ZrScMgLi3N4 (Cm, No. 8) | r2SCAN | magnetic moment: 0.00 μB per formula unit
CoCa3Si2O8 (C2/c, No. 15) | PBE+U (remark: another spin order may be lower) | magnetic moment: 3.00 μB per formula unit
intermetallic Gd3Pb7 (Cmmm, No. 65) | HSE06 (remark: another spin order may be lower) | magnetic moment: 21.55 μB per formula unit
HfNi4As4 (hafnium nickel arsenide) (P2_1/m, No. 11) | r²SCAN+rVV10 | magnetic moment: 0.00 μB per formula unit
Sc5AsSe5 (C2/m) | r²SCAN+rVV10 | magnetic moment: 0.00 μB per formula unit
TlYO2 (thallium yttrium oxide) (R-3m, No. 166) | r2SCAN | magnetic moment: 0.00 μB per formula unit
KLiPdSb2 (potassium lithium palladium antimonide) (Cmcm, No. 63) | r²SCAN+rVV10 | magnetic moment: 0.00 μB per formula unit
Eu2HgAl (Fm-3m) | PBEsol (remark: another spin order may be lower) | magnetic moment: 13.95 μB per formula unit